| Crystal | Space group | Functional | Result |
|---|---|---|---|
| cubic CaTiO3 | - | r2SCAN+D3 | cell volume 56.65 Å³; number of atoms in the cell 5 |
| InAl6As3Sb4 | R3m | MACE-MPA-0 (machine-learned potential) | unit cell volume (hexagonal axes) 1164 Å³; number of atoms in the cell 42; volume per atom 27.72 Å³ |
| NiSn | P63/mmc | DFT-PBEsol | cell volume V 67.05 Å³; number of atoms in the cell 4 |
| Bi(CO3)F | Amm2 | rev-vdW-DF2 | unit cell volume (12 atoms) 154.7 Å³ |
| Cs2KLaI6 | Fm-3m | r2SCAN+D3(BJ) | cell volume (40 atoms) 2117 Å³ |
| TiPdNiSn | F-43m | PET-OMat-S (machine-learned potential) | conventional cell volume 251.1 Å³; number of atoms in the cell 16 |
| Ti5Ni3 | Im-3m | DFT-PBEsol | unit cell volume 219.0 Å³; number of atoms in the cell 16 |
| Cd3ZnS2Se2 | Pm | DFT-PBE | cell volume V 210.3 Å³; number of formula units Z 1; volume per atom 26.29 Å³ |